Simulation summary

DFT-r2SCAN run on TaCo4Al5 intermetallic (P4/mmm) finished: states at the Fermi level per eV per atom of its element (Ta 5d) = 0.54, states at the Fermi level per eV per atom of its element (Co 3d) = 0.42, states at the Fermi level per eV per atom of its element (Al 3p) = 0.12
DFT-r2SCAN run on MgRh2 intermetallic (Cm) finished: states at the Fermi level per eV per atom of its element (Rh 4d) = 1.08
r2SCAN+rVV10 run on palladium rhodium telluride PdRh2Te6 (C2/m) finished: states at the Fermi level per eV per atom of its element (Pd 4d) = 0.38, states at the Fermi level per eV per atom of its element (Rh 4d) = 0.38, states at the Fermi level per eV per atom of its element (Te 5s) = 0.039, states at the Fermi level per eV per atom of its element (Te 5p) = 0.30
DFT-r2SCAN run on Mo3Hf3As2P (P-62m) finished: states at the Fermi level per eV per atom of its element (Hf 5d) = 0.23, states at the Fermi level per eV per atom of its element (Mo 4d) = 0.67, states at the Fermi level per eV per atom of its element (As 4s) = 0.007, states at the Fermi level per eV per atom of its element (As 4p) = 0.071, states at the Fermi level per eV per atom of its element (P 3p) = 0.047
DFT-r2SCAN run on thorium chromium germanide ThCr2Ge2 (I4/mmm) finished: states at the Fermi level per eV per atom of its element (Th 6d) = 0.22, states at the Fermi level per eV per atom of its element (Th 5f) = 0.25, states at the Fermi level per eV per atom of its element (Cr 3d) = 0.36, states at the Fermi level per eV per atom of its element (Ge 4s) = 0.020, states at the Fermi level per eV per atom of its element (Ge 4p) = 0.14
DFT-r2SCAN run on titanium rhodium iridium boride Ti7Rh4Ir2B8 (Pm) finished: states at the Fermi level per eV per atom of its element (Ti 3d) = 0.59, states at the Fermi level per eV per atom of its element (Rh 4d) = 0.43, states at the Fermi level per eV per atom of its element (Ir 5d) = 0.42, states at the Fermi level per eV per atom of its element (B 2p) = 0.078
DFT-r2SCAN run on Sr5Cu2In (I4/mcm) finished: states at the Fermi level per eV per atom of its element (Sr 4d) = 0.54, states at the Fermi level per eV per atom of its element (Cu 3d) = 0.041, states at the Fermi level per eV per atom of its element (In 5s) = 0.017, states at the Fermi level per eV per atom of its element (In 5p) = 0.96
DFT-r2SCAN run on scandium molybdenum silicide Sc2Mo3Si4 (Pnma) finished: states at the Fermi level per eV per atom of its element (Sc 3d) = 0.25, states at the Fermi level per eV per atom of its element (Mo 4d) = 0.48, states at the Fermi level per eV per atom of its element (Si 3p) = 0.054
DFT-r2SCAN run on sodium chromium tantalum selenide Na3Cr3TaSe8 (R-3m) finished: states at the Fermi level per eV per atom of its element (Cr 3d) = 0.20, states at the Fermi level per eV per atom of its element (Ta 5d) = 1.22, states at the Fermi level per eV per atom of its element (Se 4p) = 0.061
DFT-r2SCAN run on Co2NiPt9 intermetallic (P4/mmm) finished: states at the Fermi level per eV per atom of its element (Co 3d) = 0.61, states at the Fermi level per eV per atom of its element (Ni 3d) = 2.06, states at the Fermi level per eV per atom of its element (Pt 5d) = 0.90
r2SCAN+rVV10 run on PdTa2Se4S2 (C2/m) finished: states at the Fermi level per eV per atom of its element (Pd 4d) = 0.050, states at the Fermi level per eV per atom of its element (Ta 5d) = 0.40, states at the Fermi level per eV per atom of its element (Se 4p) = 0.051, states at the Fermi level per eV per atom of its element (S 3p) = 0.050
DFT-r2SCAN run on BeCe2SiC (P21/m) finished: states at the Fermi level per eV per atom of its element (Ce 5d) = 0.47, states at the Fermi level per eV per atom of its element (Ce 4f) = 2.01, states at the Fermi level per eV per atom of its element (Si 3p) = 0.11, states at the Fermi level per eV per atom of its element (C 2p) = 0.084
DFT-r2SCAN run on Zr2CoNi9 (P4/mmm) finished: states at the Fermi level per eV per atom of its element (Zr 4d) = 0.19, states at the Fermi level per eV per atom of its element (Co 3d) = 2.09, states at the Fermi level per eV per atom of its element (Ni 3d) = 0.65
DFT-r2SCAN run on SmPdP (P63/mmc) finished: states at the Fermi level per eV per atom of its element (Sm 5d) = 0.59, states at the Fermi level per eV per atom of its element (Pd 4d) = 0.086, states at the Fermi level per eV per atom of its element (P 3p) = 0.11
r2SCAN+U run on barium nickel tantalum oxide Ba2NiTaO6 (Fm-3m) finished: states at the Fermi level per eV per atom of its element (Ba 5d) = 0.003, states at the Fermi level per eV per atom of its element (Ni 3d) = 0.29, states at the Fermi level per eV per atom of its element (Ta 5d) = 0.029, states at the Fermi level per eV per atom of its element (O 2p) = 0.22
DFT-r2SCAN run on BaCuSn3 (I4mm) finished: states at the Fermi level per eV per atom of its element (Ba 5d) = 0.15, states at the Fermi level per eV per atom of its element (Cu 3d) = 0.064, states at the Fermi level per eV per atom of its element (Sn 5s) = 0.052, states at the Fermi level per eV per atom of its element (Sn 5p) = 0.26
DFT-r2SCAN run on Hf8C3P2N3 (P-3m1) finished: states at the Fermi level per eV per atom of its element (Hf 5d) = 0.29, states at the Fermi level per eV per atom of its element (C 2p) = 0.048, states at the Fermi level per eV per atom of its element (P 3p) = 0.086, states at the Fermi level per eV per atom of its element (N 2p) = 0.063
DFT-r2SCAN run on TiCo3Ga2 intermetallic (P-3m1) finished: states at the Fermi level per eV per atom of its element (Ti 3d) = 0.29, states at the Fermi level per eV per atom of its element (Co 3d) = 0.28, states at the Fermi level per eV per atom of its element (Ga 4s) = 0.014, states at the Fermi level per eV per atom of its element (Ga 4p) = 0.12
DFT-r2SCAN run on InGa3 intermetallic (P63/mmc) finished: states at the Fermi level per eV per atom of its element (In 5s) = 0.13, states at the Fermi level per eV per atom of its element (In 5p) = 0.25, states at the Fermi level per eV per atom of its element (Ga 4s) = 0.12, states at the Fermi level per eV per atom of its element (Ga 4p) = 0.29
DFT-r2SCAN run on yttrium zirconium cobalt boride YZrCo8B2 (Cmmm) finished: states at the Fermi level per eV per atom of its element (Y 4d) = 0.32, states at the Fermi level per eV per atom of its element (Zr 4d) = 0.52, states at the Fermi level per eV per atom of its element (Co 3d) = 0.95, states at the Fermi level per eV per atom of its element (B 2p) = 0.22
DFT-r2SCAN run on FePd3Cu2 (Cmmm) finished: states at the Fermi level per eV per atom of its element (Fe 3d) = 1.08, states at the Fermi level per eV per atom of its element (Pd 4d) = 0.25, states at the Fermi level per eV per atom of its element (Cu 3d) = 0.14
DFT-r2SCAN run on TiPt4Zn3 intermetallic (Pmma) finished: states at the Fermi level per eV per atom of its element (Ti 3d) = 0.79, states at the Fermi level per eV per atom of its element (Pt 5d) = 0.15, states at the Fermi level per eV per atom of its element (Zn 3d) = 0.007
DFT-r2SCAN run on Y2FeGaC (P4/mmm) finished: states at the Fermi level per eV per atom of its element (Y 4d) = 0.45, states at the Fermi level per eV per atom of its element (Fe 3d) = 0.41, states at the Fermi level per eV per atom of its element (Ga 4s) = 0.021, states at the Fermi level per eV per atom of its element (Ga 4p) = 0.47, states at the Fermi level per eV per atom of its element (C 2p) = 0.18
DFT-r2SCAN run on Ce4O4S3 (Pbam) finished: states at the Fermi level per eV per atom of its element (Ce 5d) = 0.040, states at the Fermi level per eV per atom of its element (Ce 4f) = 3.15, states at the Fermi level per eV per atom of its element (O 2p) = 0.017, states at the Fermi level per eV per atom of its element (S 3p) = 0.053
DFT-r2SCAN run on Mn3Pd3Au2 (Pmmm) finished: states at the Fermi level per eV per atom of its element (Mn 3d) = 0.12, states at the Fermi level per eV per atom of its element (Pd 4d) = 0.092, states at the Fermi level per eV per atom of its element (Au 5d) = 0.041
DFT-r2SCAN run on La2TaPt3Si4 (P-4m2) finished: states at the Fermi level per eV per atom of its element (La 5d) = 0.33, states at the Fermi level per eV per atom of its element (La 4f) = 0.051, states at the Fermi level per eV per atom of its element (Ta 5d) = 1.41, states at the Fermi level per eV per atom of its element (Pt 5d) = 0.16, states at the Fermi level per eV per atom of its element (Si 3p) = 0.14
DFT-r2SCAN run on La3Zn2Ga intermetallic (Cmmm) finished: states at the Fermi level per eV per atom of its element (La 5d) = 1.49, states at the Fermi level per eV per atom of its element (La 4f) = 0.16, states at the Fermi level per eV per atom of its element (Zn 3d) = 0.019, states at the Fermi level per eV per atom of its element (Ga 4s) = 0.034, states at the Fermi level per eV per atom of its element (Ga 4p) = 0.90
r2SCAN+rVV10 run on sodium silver technetium chloride NaAg2TcCl8 (P2/m) finished: states at the Fermi level per eV per atom of its element (Ag 4d) = 0.46, states at the Fermi level per eV per atom of its element (Tc 4d) = 0.078, states at the Fermi level per eV per atom of its element (Cl 3p) = 0.18
DFT-r2SCAN run on ScZr3Zn4 intermetallic (P4/mmm) finished: states at the Fermi level per eV per atom of its element (Sc 3d) = 0.98, states at the Fermi level per eV per atom of its element (Zr 4d) = 0.90, states at the Fermi level per eV per atom of its element (Zn 3d) = 0.012
DFT-r2SCAN run on yttrium iron palladium carbide Y2FePdC (P4/mmm) finished: states at the Fermi level per eV per atom of its element (Y 4d) = 0.72, states at the Fermi level per eV per atom of its element (Fe 3d) = 0.59, states at the Fermi level per eV per atom of its element (Pd 4d) = 0.16, states at the Fermi level per eV per atom of its element (C 2p) = 0.15
DFT-r2SCAN run on LaIrC2 (Amm2) finished: states at the Fermi level per eV per atom of its element (La 5d) = 0.17, states at the Fermi level per eV per atom of its element (La 4f) = 0.046, states at the Fermi level per eV per atom of its element (Ir 5d) = 0.21, states at the Fermi level per eV per atom of its element (C 2p) = 0.085
DFT-r2SCAN run on ScTiSnC (P-3m1) finished: states at the Fermi level per eV per atom of its element (Sc 3d) = 0.87, states at the Fermi level per eV per atom of its element (Ti 3d) = 0.84, states at the Fermi level per eV per atom of its element (Sn 5s) = 0.029, states at the Fermi level per eV per atom of its element (Sn 5p) = 0.25, states at the Fermi level per eV per atom of its element (C 2p) = 0.036